Simulation summary

GAM run on CsK3S2 (P-4m2) finished: conventional cell volume = 230.5 Å³, number of formula units Z = 1